DFT results

With HSE06, we obtain for BaSO4 (C2/c) a unit-cell volume of 347.5 Å³, a number of atoms in the cell of 24 and a volume per atom of 14.48 Å³.
Calculations on orthorhombic ordered Ca3Sb0.5As1.5 (Cmc21, orthorhombic) with r²SCAN+rVV10 yield a volume of the conventional unit cell of 1218 Å³ and a number of atoms in the cell of 40.
With PBEsol, we obtain for trigonal AlNbMo4 (P-3m1, trigonal) a unit cell volume (6 atoms) of 93.30 Å³.
Calculations on tetragonal Ce2PuO4Te (P4/mmm, tetragonal) with r²SCAN+U yield a unit-cell volume (Z = 1) of 145.8 Å³.
Calculations on trigonal magnesium silicon nitride (P3m1, trigonal) with LDA yield a cell volume of 42.44 Å³, a number of formula units Z of 1 and a volume per atom of 10.61 Å³.
Calculations on FeIrCo4 (Pmmm) with SevenNet-l3i5 (machine-learned potential) (remark: not the ground state) yield a cell volume (Z = 1) of 68.17 Å³.
With r²SCAN, we obtain for orthorhombic KFeMoO5 (Pnna, orthorhombic) a volume of the conventional unit cell of 591.0 Å³ and a number of atoms in the cell of 32.
Calculations on tetragonal Sc3Zn2 (P4/mmm, tetragonal) with r²SCAN yield a unit-cell volume of 198.7 Å³ and a number of formula units Z of 2.
With r²SCAN, we obtain for rhombohedral TlLaSTe (R3m, rhombohedral) a unit cell volume (hexagonal axes) of 404.7 Å³, a number of atoms in the cell of 12 and a volume per atom of 33.73 Å³.
With r²SCAN0, we obtain for β-pyrochlore CsOs2O6 a conventional cell volume of 1030 Å³, a number of atoms in the cell of 72 and a volume per atom of 14.31 Å³.
With PBEsol, we obtain for Ba2IrRhNb2F2 (P-4m2) a conventional cell volume of 195.3 Å³ and a number of formula units Z of 1.
With r²SCAN+rVV10, we obtain for monoclinic AgTa4Se6S2 (C2/m, monoclinic) a volume of the conventional unit cell (26 atoms) of 546.8 Å³.